We ran r2SCAN on Na3SbO4 (P2/c) and found that its shortest Sb–O distance is 1.94 Å and its shortest Na–O distance is 2.26 Å.
When scandium(III) selenide (C2/c) is calculated with r2SCAN, the E_hull is 35 meV/atom, the cohesive energy (E_coh) is 5.06 eV per atom and the mass density is 4.49 g cm⁻³. In experiments on Sc2Se3 (Fddd), the cohesive energy is 4.91 eV per atom (heats of formation). In experiments on Sc2Se3 (Sc2S3 type, orthorhombic, Fddd), the density is 4.55 g/cm³ (298 K).
When SrPb2F6 (001) (Immm) (18.6 Å thin film) is calculated with r2SCAN, the computed minimum direct band gap is 5.043 eV.
When strontium chloride (P-3m1) is calculated with r2SCAN+D3(BJ) (remark: without LO-TO splitting), the top zone-centre optical mode is 180 1/cm.
When a PdPb2/AlGaN2(0001) Schottky contact is calculated with r2SCAN, the interface energy per unit area is 1.50 J m⁻².
We ran r2SCAN on Hf2FeGe (P2_1/m) and found that its Hf 5d projected DOS at the Fermi level (states/eV per Hf atom) is 0.55, its Fe 3d projected DOS at the Fermi level (states/eV per Fe atom) is 0.36, its Ge 4s projected DOS at the Fermi level (states/eV per Ge atom) is 0.012 and its Ge 4p projected DOS at the Fermi level (states/eV per Ge atom) is 0.12.
When Mn2NbAl (Fm-3m) is calculated with r2SCAN, the ratio of absorption cross-section to particle volume for a small sphere suspended in water at wavelengths of 400 to 700 nm is 14 μm²/μm³ and the ratio of absorption cross-section to particle volume for a small sphere suspended in water at wavelengths of 700 to 1350 nm is 4.9 μm²/μm³.
When Sr2VO4 (P2_1/c) is calculated with r2SCAN+U, the formation energy is -3.0 eV per atom.
We ran PET-MAD-S 1.6 (machine-learned potential) on Ir4PdAuZn6 (I4/mmm) (-1% axial strain in the [001] direction) and found that its lowest optical phonon frequency at Γ (imaginary shown as negative) is 52.87 1/cm.
We ran SevenNet-l3i5 (machine-learned potential) on SnSi3 (P3m1) (using the GeSi3 cell parameters) and found that its lowest optical phonon frequency at Γ (imaginary shown as negative) is 30.18 1/cm.
We ran r2SCAN+U on rhombohedral lanthanum cobalt manganite (calculated at 300 K) and found that its median heat-carrier MFP is 2.9 nm, its κ-weighted median phonon speed is 2.4 km/s and its median relaxation time of heat-carrying phonons is 1.6 ps.
We ran r2SCAN on antiperovskite MgCo3C (Pm-3m) and found that its logarithmic volume derivative of the magnetic moment is 2.14 and its hydrostatic bulk modulus is 180 GPa.
We ran r2SCAN on CaMgPtSn (Amm2) and found that its occupation n_5d per Pt atom is 9.3, its barycentre of the filled part of the Pt 5d band referenced to the Fermi energy is -3.48 eV, its occupation n_5s per Sn atom is 1.6, its barycentre of the filled part of the Sn 5s band referenced to the Fermi energy is -7.61 eV, its occupation n_5p per Sn atom is 3.5 and its barycentre of the filled part of the Sn 5p band referenced to the Fermi energy is -2.89 eV.
We ran HSE06 on LiPb2BiTe4 (P2/m) and found that its computed min. direct gap is 0.67 eV and its computed Eg^SOC is 0.00 eV.
We ran PET-OMat-S (machine-learned potential) on MoAu3 (I4/mmm) and found that its formation energy is 0.3 eV per atom.
When Mg4Ir (I4/m) is calculated with r2SCAN, the Im ε_inter at ħω = 0.5 eV is 26, the Im ε_inter at ħω = 0.75 eV is 32, the Im ε_inter at ħω = 1 eV is 35, the Im ε_inter at ħω = 1.25 eV is 32, the Im ε_inter at ħω = 1.5 eV is 20 and the Im ε_inter at ħω = 2 eV is 21.
When Pd3PtSn (Pnma) is calculated with r2SCAN, the average QTAIM charge of Pd is -0.18 e, the average QTAIM charge of Pt is -0.40 e and the average QTAIM charge of Sn is 0.96 e.
When ZnCrSiO5 (P-1) is calculated with HSE06, the largest sphere-integrated Cr moment magnitude is 1.73 Bohr magnetons.
We ran r2SCAN on a neutral vacant O site in zinc aluminate spinel (O-rich growth conditions) and found that its unrelaxed defect formation energy is 6.82 eV and its ΔM_net is 0.0 Bohr magnetons.
We ran r2SCAN on Mg2TeO5 (C2/c) and found that its Mg RMS displacement per axis at 298 K is 0.075 Å, its Te RMS displacement per axis at 298 K is 0.054 Å and its O RMS displacement per axis at 298 K is 0.076 Å.
When Cd2Sn2P3Sb (C2) (+3% biaxial strain in the (010) plane) is calculated with mBJ, the computed minimum direct band gap is 0.563 eV.
When CsICl2 (R-3m) is calculated with r2SCAN+rVV10, the cesium electric field gradient (Vzz) is 10.0 ×10²¹ V/m², the EFG asymmetry parameter η at the Cs site is 0.00, the modulus of the cesium nuclear quadrupole coupling e²Qq/h is 0.832 MHz, the highest Cs NQR frequency is 0.178 MHz, the iodine electric field gradient (Vzz) is 180 ×10²¹ V/m² and the EFG asymmetry parameter η at the I site is 0.00.
We ran optPBE-vdW on neutral antisite Ta on the Ti sublattice (site 2 of 3) in Ti3Ta2NbRu6 (I4mm) (24-atom supercell, elemental reference states) (remark: doubtful: it includes the strain energy of another functional's geometry) and found that its E_f is 1.2 eV.
We ran an independent-particle absorption spectrum (r2SCAN, shifted to HSE06's gap) on alpha-CsSb (P212121) and found that its long-wavelength birefringence in the independent-particle approximation is 0.566, its polarization anisotropy of the absorption onset is 0.61 eV, its n(0) (IPA) is 2.69, its ion-clamped dielectric constant within the independent-particle approximation (IPA) is 7.23 and its computed absorption onset relative to the band gap is 0.06 eV.